At the r2SCAN level, CaSiP2 (space group P4_12_12) shows a vib. entropy (50 K) of 6.8 J/(mol K), a vib. entropy (100 K) of 27.2 J/(mol K), a vib. entropy (200 K) of 68.0 J/(mol K), a vib. entropy (298 K) of 100.0 J/(mol K), a vib. entropy (600 K) of 164.4 J/(mol K) and a vib. entropy (1000 K) of 214.0 J/(mol K).
According to PET-MAD, harmonic, at constant volume, on a structure that the potential relaxed and DFT didn't, Ti2Se5 (space group P21/m) has a MLIP harmonic C_V(298 K) of 164.5 J/(mol K).
According to PBEsol+DMFT, PtNi2In4 (space group R-3m) has a linear specific heat coefficient γ of 10.479 mJ/(mol K²).
At the r2SCAN level, ZrCu4Ga (space group F-43m) shows an E_hull of 112 meV per atom, a crystal binding energy relative to isolated atoms of 4.17 eV/atom, a density of states at the Fermi level of 0.56 per eV per atom, a bare electronic specific heat coefficient γ of 7.92 mJ/(mol K²) and a density of 8.36 g/cm³.
According to r²SCAN+rVV10, C6H8MnO4S2 (space group P2_12_12) has a vib. entropy (50 K) of 25 J/(mol K), a vib. entropy (100 K) of 78 J/(mol K), a vib. entropy (200 K) of 174 J/(mol K), a vib. entropy (298 K) of 254 J/(mol K), a vib. entropy (600 K) of 458 J/(mol K) and a vib. entropy (1000 K) of 655 J/(mol K).
According to PBEsol+DMFT, a (110) slab of NiAlP (thickness ≈ 12 Å, indices referred to the ordered cell, Ga substituted for the outermost Al) has a linear specific heat coefficient γ of 2.034 mJ/(mol K²).
At the r2SCAN level, Fe6BC (space group Pmc2_1) shows an E_hull of 97 meV per atom, a crystal binding energy relative to isolated atoms of 5.22 eV/atom, a density of states at the Fermi level of 0.54 per eV per atom, a bare electronic specific heat coefficient γ of 10.08 mJ/(mol K²) and a density of 7.63 g/cm³.
According to r2SCAN, CuAu-type MgIn has an E_hull of 0.0 meV per atom, a crystal binding energy relative to isolated atoms of 2.19 eV/atom, a density of states at the Fermi level of 0.35 per eV per atom, a bare electronic specific heat coefficient γ of 1.68 mJ/(mol K²) and a density of 5.09 g/cm³.
At the PBEsol+DMFT level, Ca2PtNiN (space group P4/mmm) shows a linear specific heat coefficient γ of 8.475 mJ/(mol K²).
At the r2SCAN level, BiP4O12 (space group C2/c) shows a vib. entropy (50 K) of 24 J/(mol K), a vib. entropy (100 K) of 76 J/(mol K), a vib. entropy (200 K) of 185 J/(mol K), a vib. entropy (298 K) of 280 J/(mol K), a vib. entropy (600 K) of 505 J/(mol K) and a vib. entropy (1000 K) of 700 J/(mol K).
According to PBEsol+DMFT, niobium gallium carbide MAX phase (Nb2GaC) (space group P6_3/mmc) has a linear specific heat coefficient γ of 4.696 mJ/(mol K²).
At the r2SCAN level, Y2FeIr4Ge3 (space group P-4m2) shows an E_hull of 48 meV per atom, a crystal binding energy relative to isolated atoms of 6.08 eV/atom, a density of states at the Fermi level of 0.47 per eV per atom, a bare electronic specific heat coefficient γ of 11.0 mJ/(mol K²), a density of 11.59 g/cm³ and a heat of formation with spin-orbit effects included of -0.765 eV/atom.
At the PBEsol+DMFT level, TiTaSn (space group I4/mmm) shows a linear specific heat coefficient γ of 4.332 mJ/(mol K²).
According to PBEsol+DMFT, ordered W0.375Mo0.625 (space group Im-3m) has a linear specific heat coefficient γ of 1.429 mJ/(mol K²).
At the r2SCAN level, AuBiAs (space group P3m1) shows an E_hull of 84 meV per atom, a crystal binding energy relative to isolated atoms of 2.80 eV/atom, a density of states at the Fermi level of 0.48 per eV per atom, a bare electronic specific heat coefficient γ of 3.42 mJ/(mol K²), a density of 11.3 g/cm³ and a heat of formation with spin-orbit effects included of 0.066 eV/atom.
At the r2SCAN level, molybdenum diboride (MoB2) (space group Pmmn) shows a lowest zone-center optical phonon frequency (negative if imaginary) of 227.0 1/cm, a directionally averaged linear coefficient of thermal expansion (CTE) at 300 K of 4.241 ×10⁻⁶ K⁻¹, a thermodynamic Grüneisen parameter γ_th at 300 K of 1.318, a Cp (300 K) of 48.60 J/(mol K) and an entropy at 298.15 K of 35.97 J/(mol K). When MoB2 (phase not stated) is measured, the linear thermal expansion coefficient is 7.7 10⁻⁶/K.